Computed values

HSE predicts that antisite Ga on the vanadium sublattice in GaVO₄ (#12) (remark: further charges may be stable) has a transition level above valence band (0/-1) of 0.80 eV, a transition level below conduction band (0/-1) of 2.91 eV, a transition level above valence band (-1/-2) of 1.84 eV and a transition level below conduction band (-1/-2) of 1.87 eV.
r2SCAN+U gives TlCu₃Co₄O₁₂ (#204) a nearest neighbours (Cu–O) of 1.84 Å, a nearest neighbours (Co–O) of 1.90 Å and a nearest neighbours (Tl–O) of 2.51 Å.
r2SCAN with HSE06 band edges predicts that the O self-interstitial in ilmenite-type ZnSnO₃ (growth conditions giving the lowest defect formation energy) has a formation energy with Fermi level in mid gap of 3.36 eV.
r²SCAN gives BaLa₂In₂S₇ (#55) an elastic constant (C11) of 89.8 GPa, an elastic constant (C12) of 32.9 GPa, an elastic constant (C13) of 39.3 GPa, an elastic constant (C22) of 88.5 GPa, an elastic constant (C23) of 38.0 GPa and an elastic constant (C33) of 119 GPa.
HLE16 gives AlB2N2P (I-4m2) (-3% uniaxial strain along [110]) a calculated smallest direct gap of 1.736 eV.
r²SCAN gives AlAs (+3% [001]/[110] shear strain) an energy relative to the unstrained cell of 3.741 meV/atom and a shear stress of 1.748 GPa.
r²SCAN predicts that GaAl₂As₃ (#9) has an energy above hull of 3 meV/atom, a cohesive energy of 3.67 eV/atom and a density of 4.22 g/cm³.
r²SCAN predicts that V₃Fe (#225) has a states at the Fermi level per eV per atom of its element (V 3d) of 0.62 and a states at the Fermi level per eV per atom of its element (Fe 3d) of 0.36.
r²SCAN gives Ti₂RuCu (#123) a field gradient Vzz (Ti) of 2.24 ×10²¹ V/m², a field gradient's asymmetry (Ti) of 0.44, a quadrupole coupling size (Ti) of 13.4 MHz, a highest NQR line (Ti) of 2.81 MHz, a field gradient Vzz (Ru) of -2.92 ×10²¹ V/m² and a field gradient's asymmetry (Ru) of 0.00.
r²SCAN gives the (101) surface of K3Cu2F7 (I4/mmm) (ending in F over K and F) a work function of 5.38 eV.
r²SCAN predicts that Mg₃HgS₄(120) (#31) has a surface energy of 0.48 J/m².
TPSS gives PbZrSe₃ (#221) a median energy of the optical transitions of 1.919 eV.
r2SCAN+U gives Ca₃Ni₃(AsO₄)₄ (#14) an energy above hull of 31 meV/atom and a density of 4.12 g/cm³.
HSE gives AgGa₂PSe₂ (#119) ((001) biaxial strain, ε∥ = +1%, ε⊥ = 0) a calculated band gap of 1.23 eV.
r2SCAN+rVV10 gives K₂Zn₃SnAs₄ (#8) a states at Fermi level with spin-orbit coupling of 0.012 per eV per atom.
r²SCAN gives Ag4SbBi (F-43m) a volume of 21.2 Å³ per atom.
r2SCAN with HSE06 band edges gives an O vacancy in Ba₃Al(BO₃)₃ (#148) (18f position, fractional coordinates 0.04, 0.14, 0.38, synthesis conditions most favouring the defect) a formation energy with Fermi level in mid gap of 0.96 eV.
r²SCAN gives rock-salt ScN (#225) (absolute temperature 300 K) a cubic forces at classical thermal displacements percent of harmonic of 10, a four phonon percent of heat carrying phonons scattering of 5 and a tunnelling percent of conductivity of 0.00.
r2SCAN+U predicts that Cu₄Te₅O₁₂Cl₄ (#85) has a calculated least direct gap of 2.04 eV and a calculated band gap with spin-orbit coupling of 2.03 eV.
PET-OMAD-S (machine-learned potential) gives Ga₃AlPAs₃ (#25) ((001) biaxial strain, ε∥ = +3%, ε⊥ = 0) an energy relative to the unstrained cell of 17.80 meV/atom and a mean in-plane stress, positive in tension of 4.034 GPa.
r²SCAN gives Cs₂LaPu₃O₁₂ (#12) an energy above hull of 24 meV/atom, a cohesive energy of 5.47 eV/atom, a density of 6.73 g/cm³ and a formation energy with spin-orbit coupling of -2.827 eV/atom.
CHGNet 0.3.0+D3(BJ) (machine-learned potential) predicts that a sheet of UO2F2 (R-3m) (3 layers) has a cleavage energy of 0.13 J/m².
DD-RSH-CAM predicts that Cu vacancy in Cu2HgSiSe4 (Pmn21) has a transition level above valence band (0/-1) of 0.04 eV and a transition level below conduction band (0/-1) of 1.41 eV.
r2SCAN+rVV10 predicts that amorphous La50Nb19Hf17Bi14 oxide (remark: a learned potential made the glass) has a harmonic heat capacity (500 K) of 0.363 J/(g K) and a harmonic heat capacity (600 K) of 0.372 J/(g K).
r2SCAN+rVV10 predicts that Pb₂InNpBr₈ (#10) has a volume of 36.8 Å³ per atom.
r²SCAN gives SrPtTeO₆ (#149) a mean electron effective mass of 2.55 electron masses.
r²SCAN predicts that Ca₂Cu₂Ga(001) (#71) has a surface energy of 0.75 J/m².
GGA-PBEsol gives Nb₄CN₃ (#25) a formation energy of -1.08 eV per atom.
r²SCAN gives CsCuSc₂S₄ (#63) a hole mass (along a) of 1.0 m_e, a hole mass (along c) of 2.4 m_e and a hole mass (along b) of 3.1 m_e.
r²SCAN gives Ba₃SrNb₂O₉ (#164) ((0001) biaxial strain, ε∥ = +2.4%, ε⊥ = 0) a lowest optical phonon at the zone centre (negative if imaginary) of -103.2 cm⁻¹, a mean electronic relative permittivity of 4.147, a long-wavelength refractive index (mean over directions) of 2.037 and a birefringence (extraordinary less ordinary index) of -0.100.
GGA-PBEsol predicts that MgSc2HfO6 (R-3) has a hole mass (harmonic mean over directions) of 2.900 m_e, a shear modulus (Hill average) of 73.65 GPa, a Young's modulus (Hill average) of 184.7 GPa, an elastic constant C11 of 347.8 GPa and an elastic constant C12 of 121.7 GPa.
r²SCAN predicts that MoNi₅Cu₂ (#139) has a mean Bader charge (Mo) of 0.80 e, a mean Bader charge (Ni) of -0.16 e and a mean Bader charge (Cu) of 0.01 e.